{"compound": "MgZn7", "space_group": "No. 187", "method": "DFT (r2SCAN)", "solar-weighted absorptance of a planar surface [%]": 16, "localised surface plasmon Q factor (−ε_1/ε_2) for 532 nm light": 1.84, "reflectivity at 532 nm [%]": 86, "visible light transmission (VLT) at 10 nm film thickness [%]": 9, "polarization contrast in reflectance at 532 nm [points]": 2}
{"compound": "Ba3Ir4Tl4", "space_group": "No. 217", "method": "DFT (r2SCAN)", "density ρ [g/cm³]": 11.26, "E_coh [eV per atom]": 4.12, "Fermi-level density of states [per eV per atom]": 0.89}
{"compound": "NaPrMn2O6", "space_group": "No. 155", "method": "hybrid DFT (HSE06)", "remark": "4f moments left out", "magnetization M [μ_B/atom]": 0.0}
{"compound": "rock-salt ZrC", "space_group": "Fm-3m", "system": "-1.5% uniaxial strain along [110]", "method": "DFT (PBEsol)", "λ_ep": 0.170, "electron mean free path (EMFP) at 300 K [nm]": 22.85}
{"compound": "diantimony pentoxide", "space_group": "No. 15", "method": "r²SCAN+rVV10", "density ρ [g/cm³]": 6.73, "energy above the convex hull of competing phases [meV per atom]": -137, "E_coh [eV per atom]": 4.33, "experiment": "density 6.7 g/cm³, cohesive energy 4.2 eV per atom"}
{"compound": "Cs3SbSe4", "space_group": "No. 11", "method": "r²SCAN+rVV10", "formation energy [eV per atom]": -1.1}
{"compound": "Ti3O5F", "space_group": "No. 123", "method": "DFT (PBEsol)", "volume [Å³ per atom]": 10}
{"compound": "2H-SnS2", "space_group": "P-3m1", "system": "+0.75% biaxial strain in the (0001) plane", "method": "MACE-MPA-0+D3(BJ) (machine-learned potential)", "E_strained − E_unstrained [meV per atom]": 1.397, "mean in-plane stress (negative in compression) [GPa]": 1.316}
{"compound": "TiSiC2", "space_group": "No. 115", "method": "DFT (r2SCAN)", "remark": "doubtful: it includes the strain energy of another functional's geometry", "formation energy [eV per atom]": -0.2}
{"compound": "Ca9FeO10", "space_group": "No. 166", "system": "double counting: following, kelvin: 600", "method": "PBEsol+DMFT at 600 K, paramagnetic", "E_g (DMFT, paramagnetic) [eV]": 2.9, "maximum persistent local moment μ_loc (one Cartesian component, paramagnetic DMFT) [μB]": 3.9, "largest equal-time local moment ⟨m_z²⟩^(1/2) from dynamical mean-field theory (DMFT) [μB]": 3.90}
{"compound": "TlCaI3", "space_group": "No. 63", "method": "DFT (r2SCAN)", "electron density-of-states effective mass [m_0]": 0.58, "electron effective mass in the lightest direction [m_0]": 0.38, "heaviest principal electron mass [m_0]": 0.93, "vertical energy gap from the conduction band edge to the next band up [eV]": 0.47, "valence-band DOS effective mass [m_0]": 4.15, "smallest principal effective mass of holes [m_0]": 1.41}
{"compound": "KYS2", "space_group": "R-3m", "method": "DFT (LDA)", "Voigt–Reuss–Hill shear modulus [GPa]": 33.23, "VRH-averaged elastic modulus E [GPa]": 82.37, "elastic stiffness c11 [GPa]": 105.5, "elastic stiffness c12 [GPa]": 28.52, "elastic stiffness c13 [GPa]": 30.78}
{"compound": "alumotantite (aluminium tantalate)", "method": "hybrid DFT (HSE06)", "computed minimum direct band gap [eV]": 5.07, "density ρ [g/cm³]": 7.54, "experiment": "density 7.47 g/cm³ (alumotantite)"}
{"compound": "K2HfCl6", "space_group": "P21/c", "method": "DFT (r2SCAN)", "computed minimum direct band gap [eV]": 4.74}
{"compound": "HfSiAs", "space_group": "No. 129", "method": "DFT (PBEsol)", "computed energy gap [eV]": 0.0}
{"compound": "indium(I) iodide", "space_group": "No. 63", "method": "GW (G0W0 from PBEsol)", "computed energy gap [eV]": 1.5}